Calculated properties

| compound | symmetry | system | functional | remark | result | measured |
|---|---|---|---|---|---|---|
| GeS₃ | Pnma, #62 | - | r2SCAN+rVV10 | - | density 2.58 g/cm³; energy above competing phases 64 meV/atom; cohesive energy 3.56 eV/atom | GeS3 (amorphous): density = 2.5 g/cm³ |
| Y₆P₂Se₃S | C2/m, #12 | - | HSE06 | - | theoretical band gap 0.00 eV | - |
| Mg₂TiIn₃S₈ | R3̄m, #166 | Ca at the Mg position (CaMg), 1 out of 4 | PBEsol+DMFT | - | largest lasting moment of a d shell in the paramagnet 0.954 μB; largest instantaneous moment of a d shell 1.516 μB | - |
| Pb₃ZnS₄ | Amm2, #38 | - | PBEsol | - | lowest optical phonon at the zone centre (negative if imaginary) -72.53 cm⁻¹ | - |
| Cs₃PrAc₂Se₆ | C2/m, #12 | - | r2SCAN+rVV10 | - | mean Bader charge (Cs) 0.78 e; mean Bader charge (Pr) 1.91 e; mean Bader charge (Ac) 2.01 e; mean Bader charge (Se) -1.38 e | - |
| Ta3CoAl2N | Fd-3m | - | r2SCAN | - | volume 13.5 Å³/atom | - |
| melt-quenched amorphous Se-As-In-Te (21 at.% As, 17 at.% In and 9 at.% Te, balance Se) | - | - | r2SCAN+rVV10 | a learned potential made the glass | harmonic heat capacity (500 K) 0.277 J/(g K); harmonic heat capacity (600 K) 0.279 J/(g K) | - |
| Rb₂PdF₆ | Fm3̄m, #225 | Cl at the F position (ClF), under the most favorable growth conditions for the defect | r2SCAN with HSE06 band edges | - | formation energy with Fermi level at valence band top (charge 0) 0.71 eV | - |
| Sr₄SCl₆ | P4₂/nmc, #137 | - | r2SCAN+rVV10 | - | quadrupole coupling size (S) 2.14 MHz; highest NQR line (S) 1.07 MHz | - |
| MnF₂ (110) on an AgCd₂GaS₄ (100) substrate | - | - | r2SCAN+rVV10 with HSE06 band edges | - | valence offset (film less substrate) -0.65 eV; conduction offset (film less substrate) 1.95 eV | - |
| Mn₂V₃O₈ | C2/m, #12 | at 300 kelvin | r2SCAN+U | - | lattice thermal conductivity (a) 5.2 W/(m K); lattice thermal conductivity (b) 5.0 W/(m K); lattice thermal conductivity (c) 6.8 W/(m K) | - |
| quartz (SiO₂) | P3₂21, #154 | Si vacancy defect (VSi) | HSE06 | v_Si(-3) may not be converged | net spin moment (charge -3) 1 μB | - |
| Hf3Ti4CN6 | R3m | Sn substituting for Ti (site 3 of 4), 8.33% Sn | TM | - | density of states within about 0.4 eV of the Fermi level 0.355 states/eV per atom | - |
| 2H-MoS₂ | - | complex formed by Se at the S position and a Mo vacancy defect (SeS–VMo) | HSE06 | - | transition level above valence band (0/-1) 0.26 eV; transition level below conduction band (0/-1) 1.18 eV; transition level above valence band (-1/-2) 0.79 eV; transition level below conduction band (-1/-2) 0.65 eV | - |
| V₄O₃F₉ | P1, #1 | - | r2SCAN+U | - | hole mass (at 7° from [110]) 2.3 m_e; hole mass (at 5° from [1−10]) 6.3 m_e | - |
| Ca₂N₂F | C2/c, #15 | CB electrons | HSE06 with spin–orbit coupling | - | Seebeck coefficient at 900 K (doping 1e+18 per cm³) 2 μV/K; Seebeck coefficient at 900 K (doping 1e+19 per cm³) 2 μV/K; Seebeck coefficient at 900 K (doping 1e+20 per cm³) 2 μV/K; Seebeck coefficient at 900 K (doping 1e+21 per cm³) 5 μV/K | - |
| CuMnPdO₄ | Imma, #74 | - | r2SCAN+U | - | elastic constant (C44) 58.6 GPa; elastic constant (C55) 43.8 GPa; elastic constant (C66) 29.4 GPa | - |
| Mo (110)/Hf-terminated SrHfO₃ (101) stack | - | - | r2SCAN+rVV10 with HSE06 band edges | - | electron barrier 1.99 eV | - |
| NiSn3(PO4)4 | Pm | 119Sn Mössbauer spectrum | r2SCAN | - | mean isomer shift against CaSnO3 or SnO2 1.51 mm/s | - |
| Pd₅Pt₂In₂ | C2/m, #12 | - | r2SCAN | - | states at the Fermi level per eV per atom of its element (Pd 4d) 0.40; states at the Fermi level per eV per atom of its element (Pt 5d) 0.56; states at the Fermi level per eV per atom of its element (In 5s) 0.087; states at the Fermi level per eV per atom of its element (In 5p) 0.23 | - |
| Cs₂LiNbS₄ | P1̄, #2 | - | r2SCAN+rVV10 | - | highest phonon frequency 486 cm-1; highest longitudinal phonon frequency at gamma 486 cm-1; mean phonon frequency 186 cm-1; Debye temperature of the mean phonon frequency 356 K; widest phonon gap 70 cm-1; zero point energy 34.5 meV/atom | - |
| SrSeO4 | I41/amd | - | r2SCAN | - | energy above hull 27 meV/atom; cohesive energy 4.44 eV/atom; density 4.12 g/cm³ | SrSeO4 (orthorhombic): density = 4.23 g/cm³ |
| Nb₆VAl | Cmmm, #65 | - | r2SCAN | - | plasma frequency 4.09 eV; rms Fermi velocity 3.45 ×10⁵ m/s; resistivity times mean free path 11.1 ×10⁻¹⁶ Ω m²; lowest plasma frequency 3.52 eV; highest plasma frequency 5.02 eV; resistivity times mean free path along best axis 7.23 ×10⁻¹⁶ Ω m² | - |
| PuRhH₃ | Pm3̄m, #221 | - | HSE06 | - | theoretical band gap 0.00 eV | - |